In₂GaPAs₂ (Cm, #8), under biaxial strain of +2% in the (001) plane | HSE06+D4 (remark: doubtful: the step to a band edge, which was taken from another method's bands, may not hold here) | calculated smallest direct gap 0.676 eV
NaCaSbF6 (P3) | r2SCAN | density 4.29 g/cm³ | cohesive energy 4.39 eV/atom